DFT results

Q: What does r²SCAN, harmonic give for rocksalt scandium monobismuthide (Fm-3m)?
A: The lowest Γ-point optical phonon frequency (r2SCAN, negative if imaginary) is 187 1/cm, the r2SCAN maximum zone-center phonon frequency without the nonanalytic correction is 187 1/cm, the lowest r2SCAN vibrational frequency among modes that double the unit cell (negative for an imaginary mode) is 53 1/cm, the frequency of the leading phonon instability in r²SCAN (negative, 0 if no mode is unstable) is 0 1/cm, the highest lattice vibrational frequency from the r2SCAN meta-GGA is 228 1/cm and the first moment of the normalized r2SCAN phonon density of states is 128 1/cm.